Within r2SCAN + SOC, pyrargyrite (Ag3SbS3) is found to have a undoped Seebeck coefficient with scattering by density of states (600 K) of 470 μV/K and a undoped Seebeck coefficient with scattering by density of states (900 K) of 396 μV/K.
CsCl-type AgF was studied in r2SCAN + SOC (remark: The undoped crystal's own electrons and holes change the coefficient by 10 μV/K or more up to 10²¹ per cm³ at 300 K, up to 10²¹ at 600 K and up to 10²¹ at 900 K, and the second set's often at heavier doping and lower temperature too. Those values, of which some even have their sign reversed, hang on the overlap, and on giving electrons and holes the same relaxation time. r2SCAN can close a real gap. HSE06 gives these bands a gap of 1.18 eV), where its undoped Seebeck coefficient with scattering by density of states (300 K) equals -73 μV/K, its undoped Seebeck coefficient with scattering by density of states (600 K) equals -64 μV/K and its undoped Seebeck coefficient with scattering by density of states (900 K) equals -62 μV/K.
AlAs was studied in r2SCAN + SOC, where its undoped Seebeck coefficient with scattering by density of states (900 K) equals -618 μV/K.
Within HSE06 + SOC, ordered Hg0.25Cd0.75Te [P-43m] is found to have a undoped Seebeck coefficient with scattering by density of states (600 K) of -676 μV/K and a undoped Seebeck coefficient with scattering by density of states (900 K) of -446 μV/K.
Within r2SCAN + SOC, MgHg2Se3 [Imm2] (remark: The undoped crystal's own electrons and holes change the coefficient by 10 μV/K or more up to 10¹⁸ per cm³ at 600 K and up to 10¹⁹ at 900 K, and the second set's often at heavier doping and lower temperature too. Those values, of which some even have their sign reversed, hang on the gap, and on giving electrons and holes the same relaxation time. r2SCAN usually makes a gap too narrow. HSE06 gives these bands a gap of 0.88 eV) is found to have a undoped Seebeck coefficient with scattering by density of states (300 K) of -747 μV/K, a undoped Seebeck coefficient with scattering by density of states (600 K) of -355 μV/K and a undoped Seebeck coefficient with scattering by density of states (900 K) of -226 μV/K.
Within HSE06 + SOC, Sn2CdBeAs4 [I-4] is found to have a undoped Seebeck coefficient with scattering by density of states (600 K) of -633 μV/K and a undoped Seebeck coefficient with scattering by density of states (900 K) of -417 μV/K.
Within HSE06 + SOC, zinc-blende GaSb [F-43m] is found to have a undoped Seebeck coefficient with scattering by density of states (600 K) of -544 μV/K and a undoped Seebeck coefficient with scattering by density of states (900 K) of -354 μV/K.
TaN [I41md] was studied in HSE06 + SOC, where its undoped Seebeck coefficient with scattering by density of states (600 K) equals 613 μV/K and its undoped Seebeck coefficient with scattering by density of states (900 K) equals 418 μV/K.
CdBeGe2As4 [I-4] was studied in r2SCAN + SOC (remark: The undoped crystal's own electrons and holes change the coefficient by 10 μV/K or more up to 10¹⁸ per cm³ at 600 K and up to 10¹⁹ at 900 K, and the second set's often at heavier doping and lower temperature too. Those values hang on the gap, and on giving electrons and holes the same relaxation time. r2SCAN usually makes a gap too narrow. HSE06 gives these bands a gap of 0.91 eV), where its undoped Seebeck coefficient with scattering by density of states (300 K) equals 25 μV/K, its undoped Seebeck coefficient with scattering by density of states (600 K) equals -218 μV/K and its undoped Seebeck coefficient with scattering by density of states (900 K) equals -203 μV/K.
Ag3PO4 [I-42m] was studied in HSE06 + SOC, where its undoped Seebeck coefficient with scattering by density of states (900 K) equals -915 μV/K.
Within HSE06 + SOC, Ba4AsPO [Cmcm] is found to have a undoped Seebeck coefficient with scattering by density of states (600 K) of -713 μV/K and a undoped Seebeck coefficient with scattering by density of states (900 K) of -584 μV/K.
skutterudite RhAs3 was studied in r2SCAN + SOC (remark: The undoped crystal's own electrons and holes change the coefficient by 10 μV/K or more up to 10¹⁸ per cm³ at 300 K, up to 10¹⁹ at 600 K and up to 10¹⁹ at 900 K, and the second set's often at heavier doping and lower temperature too. Those values hang on the gap, and on giving electrons and holes the same relaxation time. r2SCAN can close a real gap. HSE06 gives these bands a gap of 0.04 eV), where its undoped Seebeck coefficient with scattering by density of states (300 K) equals 61 μV/K, its undoped Seebeck coefficient with scattering by density of states (600 K) equals 45 μV/K and its undoped Seebeck coefficient with scattering by density of states (900 K) equals 41 μV/K.